Calculated properties

compound  space group  method  remark  result
BaBe(PO4)F  Cc, #9  r2SCAN+rVV10  -  unit cell volume (32 atoms) 392.3 Å³
SrCaP4  C2, #5  PET-OMat-S (machine-learned potential)  doubtful: it relaxed to a cell whose proportions differ from the given one's by over 8%  unit cell volume 266.4 Å³; number of formula units Z 2; volume per atom 22.20 Å³
SnW2O8  C2/c  r2SCAN+rVV10  -  unit cell volume 549.1 Å³; number of formula units Z 4
Ga2AlN2Sb  Imm2, #44  PBEsol  -  unit cell volume 204.5 Å³; number of formula units Z 2
RhAs2  P2_1/c, #14  PET-OMAD-S (machine-learned potential)  -  unit cell volume (Z = 4) 206.3 Å³
Co(OH)3  Cm  r2SCAN+U+rVV10  -  unit cell volume (Z = 4) 199.4 Å³
CsTi5Te8  C2/m  r2SCAN+rVV10  -  unit cell volume 770.6 Å³; number of formula units Z 2
TaNbC2  P-6m2, #187  LDA  -  unit cell volume 44.31 Å³; number of formula units Z 1; volume per atom 11.08 Å³
Ba3Bi2O8  R-3m, #166  r2SCAN  -  unit cell volume (hexagonal axes) 724.6 Å³; number of atoms in the cell 39
LuSc3As4  Pm-3m, #221  r2SCAN  -  unit cell volume (Z = 1) 169.6 Å³
Bi2Sb4S3Te6  Cm, #8  PET-OMat-S+D3(BJ) (machine-learned potential)  -  unit cell volume (30 atoms) 892.5 Å³
(C2H6)(CH4)(HCl)2(PCl2F)  P1  r2SCAN+rVV10  -  unit cell volume (21 atoms) 294.0 Å³
Ti2PtSe6  C2/m, #12  r2SCAN+D3(BJ)  -  unit cell volume 403.9 Å³; number of atoms in the cell 18
GeH2Cl2  C2/m, #12  LDA  doubtful: it relaxed to a cell whose proportions differ from the given one's by over 8%  unit cell volume (Z = 2) 186.9 Å³; volume per atom 18.69 Å³
Cs2NaP  P6_3/mmc, #194  r2SCAN  -  unit cell volume (Z = 2) 314.5 Å³
Zr3HfCN3  I4mm, #107  HSE06  -  unit cell volume (Z = 2) 192.8 Å³; volume per atom 12.05 Å³
Cs2LiAlF6  P-3m1  PET-MAD-S 1.6 (machine-learned potential)  -  unit cell volume (Z = 1) 164.1 Å³
BaAu  Pm-3m, #221  r2SCAN  -  unit cell volume (Z = 1) 63.46 Å³
Pb4InSb3O13  R3m, #160  r2SCAN  -  unit cell volume (hexagonal axes, Z = 3) 899.0 Å³
IrSi2  P-62m, #189  HSE06  -  unit cell volume 122.1 Å³; number of formula units Z 3
Sr2Cu2CdO2Se2  I4/mmm, #139  r2SCAN  -  unit cell volume (Z = 2) 327.2 Å³
Al6AsPN4  Cm, #8  MACE-MPA-0 (machine-learned potential)  -  unit cell volume 325.2 Å³; number of formula units Z 2; volume per atom 13.55 Å³
Zn4TeS3  P-43m, #215  PET-MAD-S 1.6 (machine-learned potential)  -  unit cell volume 173.5 Å³; number of formula units Z 1
γ-Si3N4  -  PBE  -  unit cell volume (Z = 8) 476.7 Å³